Calculations on zincblende SnGe with DFT-r2SCAN yield a unit cell volume of 230.3 Å³ and a number of formula units Z of 4.

Calculations on 6R-TaSe2 with rVV10 yield a cell volume V (hexagonal axes) of 411.5 Å³, a number of formula units Z of 6 and a volume per atom of 22.86 Å³.

Calculations on CdZnS2 [F-43m] with Stillinger-Weber (force field) yield a unit cell volume of 1419 Å³, a number of formula units Z of 16 and a volume per atom of 22.17 Å³.

With DFT-r2SCAN, we obtain for SrMgZn [P-6m2] a unit-cell volume of 87.70 Å³, a number of formula units Z of 1 and a volume per atom of 29.23 Å³.